Computed values

When BiCu3S4 (Pmn21, orthorhombic) is calculated with r²SCAN, the S_vib at 50 K is 45.6 J/(mol K), the S_vib at 100 K is 108.8 J/(mol K), the S_vib at 200 K is 211.2 J/(mol K), the S_vib at 298 K is 282.4 J/(mol K), the S_vib at 600 K is 416.8 J/(mol K) and the S_vib at 1000 K is 517.6 J/(mol K). When La12Ni6Al (Im-3, cubic) is calculated with r²SCAN, the E_above_hull is 5 meV/atom, the cohesion energy is 4.39 eV/atom, the electronic density of states at the Fermi level N(E_F) is 0.95 per eV per atom, the γ_band is 42.4 mJ/(mol K²) and the crystal density is 6.44 g cm⁻³. We ran r²SCAN+U on Mn2Si(P2O7)2 (C2/c, monoclinic) and found that its S_vib at 50 K is 23 J/(mol K), its S_vib at 100 K is 86 J/(mol K), its S_vib at 200 K is 223 J/(mol K), its S_vib at 298 K is 340 J/(mol K), its S_vib at 600 K is 613 J/(mol K) and its S_vib at 1000 K is 853 J/(mol K). When DyCu3Mn4O12 (Im-3) is calculated with r²SCAN+U, the E_above_hull is 4 meV/atom, the electronic density of states at the Fermi level N(E_F) is 0.14 per eV per atom, the γ_band is 6.8 mJ/(mol K²), the crystal density is 6.65 g cm⁻³ and the non-4f contribution to the total magnetic moment is 10.00 μB per formula unit. When Sc3Co2Sn3 (Cmcm, orthorhombic) is calculated with r²SCAN, the E_above_hull is 64 meV/atom, the cohesion energy is 4.38 eV/atom, the electronic density of states at the Fermi level N(E_F) is 0.43 per eV per atom, the γ_band is 8.08 mJ/(mol K²), the crystal density is 6.49 g cm⁻³ and the energy of formation including the spin-orbit interaction is -0.467 eV/atom. When NbV3W2 (Cmmm, orthorhombic) is calculated with r²SCAN, the E_above_hull is 62 meV/atom, the cohesion energy is 6.09 eV/atom, the electronic density of states at the Fermi level N(E_F) is 1.20 per eV per atom, the γ_band is 17.04 mJ/(mol K²), the crystal density is 11.47 g cm⁻³ and the energy of formation including the spin-orbit interaction is -0.020 eV/atom. We ran PBEsol+DMFT on a (10-10) slab of Zr3Rh2AuAl3 (P-62m, hexagonal) (6.3 Å thick film) and found that its Sommerfeld coefficient γ is 20.754 mJ/(mol K²). When Ra2YIrO6 (Fm-3m, cubic) is calculated with r²SCAN, the E_above_hull is 0.0 meV/atom, the cohesion energy is 5.68 eV/atom, the electronic density of states at the Fermi level N(E_F) is 0.30 per eV per atom, the γ_band is 7.1 mJ/(mol K²), the crystal density is 9.16 g cm⁻³ and the energy of formation including the spin-orbit interaction is -2.570 eV/atom. We ran PET-OMAD-S (machine-learned potential) on AlB2-type ScB2 (P6/mmm) and found that its mean linear thermal expansivity at 300 K is 5.360 10⁻⁶/K, its Gruneisen gamma at 300 K is 1.020, its constant-pressure heat capacity at 300 K is 49.41 J/(mol K) and its S at 298.15 K is 34.65 J/(mol K). When ScB2 (P6/mmm) is measured, the linear thermal expansion coefficient is 7.1 10⁻⁶/K (293 to 873 K, average over directions). We ran PBEsol+DMFT on MgScCo2Ni2 (Imm2, orthorhombic) and found that its Sommerfeld coefficient γ is 34.914 mJ/(mol K²). When Cu12Zn3Si (P4/mmm, tetragonal) is calculated with r²SCAN, the E_above_hull is 9 meV/atom, the cohesion energy is 3.56 eV/atom, the electronic density of states at the Fermi level N(E_F) is 0.29 per eV per atom, the γ_band is 10.9 mJ/(mol K²) and the crystal density is 8.66 g cm⁻³. We ran r²SCAN on ScRhIrGa (F-43m, cubic) and found that its E_above_hull is 0.0 meV/atom, its cohesion energy is 5.82 eV/atom, its electronic density of states at the Fermi level N(E_F) is 0.11 per eV per atom, its γ_band is 1.04 mJ/(mol K²), its crystal density is 11.41 g cm⁻³ and its energy of formation including the spin-orbit interaction is -0.944 eV/atom.